crystal  space group  functional  E_hull [meV atom⁻¹]  cohesive energy [eV atom⁻¹]  DOS(EF) [per eV per atom]  γ_band [mJ/(mol K²)]  mass density [g/cc]  energy of formation including the spin-orbit interaction [eV atom⁻¹]
Au3Cr  #139  r2SCAN  5  3.53  0.19  1.80  15.71  -0.099